Crystal & Space group & Method & Result \\
\hline
hafnium digermanide & Fddd & r2SCAN meta-GGA & unscreened intraband plasma energy 5.97 eV; lowest of the three principal unscreened plasma energies 5.73 eV; energy of the lowest plasmon mode 18.38 eV; percentage of solar radiation absorbed by an opaque slab 39 %; luminous transmittance of a 10 nm thick film 19 %; energy width ΔE of the hyperbolic window 0.00 eV \\
Zr3AgN & Pm-3m & r2SCAN meta-GGA & unscreened intraband plasma energy 4.05 eV; energy of the lowest plasmon mode 13.79 eV; percentage of solar radiation absorbed by an opaque slab 47 %; luminous transmittance of a 10 nm thick film 23 %; avg. Im ε$_{inter}$ for λ from 800 to 2500 nm 20 \\
YMgNi$_2$ & Amm2 & r2SCAN meta-GGA & unscreened intraband plasma energy 3.54 eV; lowest of the three principal unscreened plasma energies 2.51 eV; energy of the lowest plasmon mode 12.29 eV; LSPR quality factor −ε′/ε″ (λ = 633 nm) 0.25; percentage of solar radiation absorbed by an opaque slab 40 %; luminous transmittance of a 10 nm thick film 26 % \\
CaAl$_2$Sn$_2$ & P$\bar{3}$m1 & r2SCAN meta-GGA & unscreened intraband plasma energy 2.08 eV; lowest of the three principal unscreened plasma energies 1.52 eV; energy of the lowest plasmon mode 13.23 eV; percentage of solar radiation absorbed by an opaque slab 53 %; luminous transmittance of a 10 nm thick film 16 %; energy width ΔE of the hyperbolic window 0.00 eV \\
Zn$_5$GaAl$_2$ & Immm & r2SCAN meta-GGA & unscreened intraband plasma energy 9.30 eV; lowest of the three principal unscreened plasma energies 8.12 eV; energy of the lowest plasmon mode 13.35 eV; LSPR quality factor −ε′/ε″ (λ = 633 nm) 2.2; percentage of solar radiation absorbed by an opaque slab 11 %; luminous transmittance of a 10 nm thick film 10 % \\
MoRu6Al5 & Immm & r2SCAN meta-GGA & unscreened intraband plasma energy 3.80 eV; lowest of the three principal unscreened plasma energies 2.92 eV; percentage of solar radiation absorbed by an opaque slab 46 %; luminous transmittance of a 10 nm thick film 21 %; avg. Im ε$_{inter}$ for λ from 800 to 2500 nm 31 \\
LaMg5Sn2 & Immm & r2SCAN meta-GGA & unscreened intraband plasma energy 3.28 eV; lowest of the three principal unscreened plasma energies 2.06 eV; energy of the lowest plasmon mode 11.70 eV; LSPR quality factor −ε′/ε″ (λ = 633 nm) 0.07; percentage of solar radiation absorbed by an opaque slab 39 %; luminous transmittance of a 10 nm thick film 21 % \\
NbNiIr2 & P4/mmm & r2SCAN meta-GGA & unscreened intraband plasma energy 4.31 eV; lowest of the three principal unscreened plasma energies 3.85 eV; energy of the lowest plasmon mode 13.99 eV; percentage of solar radiation absorbed by an opaque slab 38 %; luminous transmittance of a 10 nm thick film 8 %; energy width ΔE of the hyperbolic window 0.00 eV \\
TiTaMn$_4$ & F$\bar{4}$3m & r2SCAN meta-GGA & unscreened intraband plasma energy 2.84 eV; energy of the lowest plasmon mode 9.92 eV; percentage of solar radiation absorbed by an opaque slab 38 %; luminous transmittance of a 10 nm thick film 15 %; avg. Im ε$_{inter}$ for λ from 800 to 2500 nm 50 \\
MgAgSb & F-43m & r2SCAN+rVV10 & unscreened intraband plasma energy 2.49 eV; energy of the lowest plasmon mode 0.55 eV; width of the transparency window above the plasmon 0.03 eV; percentage of solar radiation absorbed by an opaque slab 58 %; luminous transmittance of a 10 nm thick film 28 %; avg. Im ε$_{inter}$ for λ from 800 to 2500 nm 5.7 \\
V$_6$Si$_5$ & Ibam & r2SCAN meta-GGA & unscreened intraband plasma energy 2.19 eV; lowest of the three principal unscreened plasma energies 1.73 eV; energy of the lowest plasmon mode 21.03 eV; percentage of solar radiation absorbed by an opaque slab 45 %; luminous transmittance of a 10 nm thick film 22 %; energy width ΔE of the hyperbolic window 0.00 eV \\
LaPd$_3$Si & P4mm & r2SCAN meta-GGA & unscreened intraband plasma energy 4.24 eV; lowest of the three principal unscreened plasma energies 3.93 eV; LSPR quality factor −ε′/ε″ (λ = 633 nm) 0.37; percentage of solar radiation absorbed by an opaque slab 41 %; luminous transmittance of a 10 nm thick film 33 %; avg. Im ε$_{inter}$ for λ from 800 to 2500 nm 34 \\
Ti4IrAg & P4/mmm & r2SCAN meta-GGA & unscreened intraband plasma energy 3.30 eV; lowest of the three principal unscreened plasma energies 2.51 eV; energy of the lowest plasmon mode 11.27 eV; percentage of solar radiation absorbed by an opaque slab 41 %; luminous transmittance of a 10 nm thick film 15 %; energy width ΔE of the hyperbolic window 0.00 eV \\
LiRhGa$_5$ & P4/mmm & r2SCAN meta-GGA & unscreened intraband plasma energy 5.86 eV; lowest of the three principal unscreened plasma energies 5.62 eV; energy of the lowest plasmon mode 14.78 eV; LSPR quality factor −ε′/ε″ (λ = 633 nm) 0.33; percentage of solar radiation absorbed by an opaque slab 31 %; luminous transmittance of a 10 nm thick film 18 % \\
ScZr$_5$N$_6$ & C2/m & r2SCAN meta-GGA & unscreened intraband plasma energy 6.59 eV; lowest of the three principal unscreened plasma energies 5.99 eV; energy of the lowest plasmon mode 2.97 eV; width of the transparency window above the plasmon 0.23 eV; LSPR quality factor −ε′/ε″ (λ = 633 nm) 8.5; percentage of solar radiation absorbed by an opaque slab 14 % \\
PdCuSn2 & P-3m1 & r2SCAN meta-GGA & unscreened intraband plasma energy 7.38 eV; lowest of the three principal unscreened plasma energies 6.34 eV; energy of the lowest plasmon mode 14.51 eV; LSPR quality factor −ε′/ε″ (λ = 633 nm) 0.64; percentage of solar radiation absorbed by an opaque slab 26 %; luminous transmittance of a 10 nm thick film 19 % \\